First-principles data

| compound | space group | theory | remark | result |
|---|---|---|---|---|
| LiK3S2 | P-4m2 | GAM | - | volume of the conventional unit cell (6 atoms) 185.7 Å³ |
| ordered In₀.₅Ga₀.₅Te | I4/mcm | PET-MAD-S 1.6 (machine-learned potential) | - | volume of the conventional unit cell (16 atoms) 493.3 Å³; volume per atom 30.83 Å³ |
| antifluorite lithium oxide | - | MS-PBEl | - | volume of the conventional unit cell 97.59 Å³; number of atoms in the cell 12 |
| copper germanide | I4/mmm | OFR2 | - | volume of the conventional unit cell (8 atoms) 97.71 Å³; volume per atom 12.21 Å³ |
| C8H8Cl4N4Pt | Cmce | r²SCAN+rVV10 | - | volume of the conventional unit cell 1210 Å³; number of atoms in the cell 100 |
| In₂Ga₆As₃PSb₄ | Fmm2 | HSE06 | - | volume of the conventional unit cell 1716 Å³; number of formula units Z 4; volume per atom 26.82 Å³ |
| LaMgCuSn2 | I-4m2 | r2SCAN | - | volume of the conventional unit cell (Z = 2) 240.8 Å³ |
| gallium aluminum antimonide (GaAl₅Sb₆) | Pm | PBEsol | - | volume of the conventional unit cell 350.6 Å³; number of atoms in the cell 12 |
| calcium scandate | Cmcm | r2SCAN | - | volume of the conventional unit cell (28 atoms) 331.2 Å³; volume per atom 11.83 Å³ |
| MgPd5Se | P4/mmm | PET-OMat-S (machine-learned potential) | - | volume of the conventional unit cell 114.8 Å³; number of atoms in the cell 7 |
| vanadium manganese silicide (VMnSi₂) | F4̄3m | r2SCAN | doubtful | volume of the conventional unit cell (16 atoms) 200.2 Å³ |
| lanthanum scandium antimonide (La₃ScSb₅) | P6₃/mcm | PBEsol | - | volume of the conventional unit cell (18 atoms) 494.0 Å³ |